compound	space group	method	net moment [μB per formula unit]	magnetisation [T]	spin polarisation at Fermi level [%]
CmTiO4	P2/c	r²SCAN	6	0.97	100